Computed values

According to DFT (r2SCAN), PtIr (space group R3̄m) has an absolute entropy at 298.15 K of 78.52 J/(mol K). According to DFT (r2SCAN), GaB₂NP₂ (space group P3m1) has an absolute entropy at 298.15 K of 72.66 J/(mol K).